DFT results

| Crystal | Symmetry | Case | Theory | Remark | Result |
|---|---|---|---|---|---|
| Ba1 Ge2 P2 | P4_2mc | self-trapped electron polaron | DFT (r2SCAN) | no self-trapped carrier was found | self-trapping energy 0.00 eV |
| KNa2AuO2 | Pnnm | - | hybrid DFT (HSE06) | - | computed direct band gap 3.61 eV |